Within PET-OMat-S (machine-learned potential), NaAlSe2 [C2] is found to have a unit cell volume of 607.8 Å³ and a number of atoms in the cell of 16.